DFT results

| Compound | Symmetry | Method | Result |
|---|---|---|---|
| SrPd2Sb | No. 62 | PET-OMat-S (machine-learned potential) | cell volume 369.3 Å³; number of formula units Z 4 |
| Zr4FeCo | No. 97 | r2SCAN meta-GGA | unit-cell volume (12 atoms) 224.9 Å³ |
| MgGa2Si(BO3)4 | No. 148 | r2SCAN meta-GGA | volume of the unit cell (hexagonal axes) 510.6 Å³; number of atoms in the cell 60 |
| Sc6BiSb3As2 | No. 12 | r2SCAN meta-GGA | unit-cell volume (24 atoms) 576.0 Å³; volume per atom 24.00 Å³ |
| SiO2 | C2 | PET-OMAD-S (machine-learned potential) | unit cell volume (Z = 8) 414.3 Å³ |
| La2IrRu2Ni | No. 12 | DFT (PBEsol) | volume of the unit cell (12 atoms) 212.6 Å³ |
| Mo12Pt2AgAl | No. 10 | EAM (force field) | volume of the unit cell (Z = 1) 260.2 Å³ |
| Sc2NiGa8 | No. 123 | r2SCAN meta-GGA | cell volume V (11 atoms) 178.9 Å³ |
| Fe6Ge2B | P-62m | r2SCAN meta-GGA | unit-cell volume (Z = 1) 102.2 Å³ |
| Sc3Mn2IrSnGe2 | No. 38 | N12 | unit cell volume (18 atoms) 299.2 Å³ |
| TaW3 | No. 225 | r2SCAN meta-GGA | cell volume V (Z = 4) 260.8 Å³; volume per atom 16.30 Å³ |
| In3Al2As5 | No. 44 | DFT (PBE) | volume of the conventional unit cell 539.5 Å³; number of atoms in the cell 20 |
| Ga2TeS | No. 164 | r2SCAN+D3(BJ) | volume of the conventional unit cell 205.8 Å³; number of atoms in the cell 8; volume per atom 25.73 Å³ |
| Hf2ZrN | Cmmm | rMS-RPBEl | volume of the unit cell (Z = 2) 140.7 Å³ |
| Hf3Ir2CuInSb2 | No. 44 | DFT (PBEsol) | cell volume (Z = 2) 363.6 Å³ |
| SrAgNiZn | No. 160 | MACE-MPA-0 (machine-learned potential) | volume of the unit cell (hexagonal axes) 275.1 Å³; number of formula units Z 3 |
| Ba2Ti3Ta4O18 | No. 14 | r2SCAN meta-GGA | volume of the conventional unit cell 685.8 Å³; number of formula units Z 2 |
| In3AlN3Sb | No. 8 | HSE06 hybrid DFT | cell volume 280.6 Å³; number of formula units Z 2 |
| α-magnesium chloride | No. 166 | DFT-LDA | unit cell volume (hexagonal axes, 9 atoms) 187.9 Å³ |
| Ti3MoPt | No. 63 | r2SCAN meta-GGA | cell volume (Z = 4) 311.7 Å³; volume per atom 15.58 Å³ |
| L21 MgNi2Sb | - | r2SCAN+rVV10 | volume of the unit cell 225.8 Å³; number of atoms in the cell 16 |
| Cd2Mg3ZnO6 | No. 8 | MACE-MPA-0 (machine-learned potential) | conventional cell volume (Z = 2) 327.7 Å³ |
| V6TeSe | P3 | MACE-MPA-0 (machine-learned potential) | volume of the unit cell 332.8 Å³; number of formula units Z 3 |
| Ta4Ga2C | No. 55 | r2SCAN meta-GGA | unit cell volume (14 atoms) 220.1 Å³ |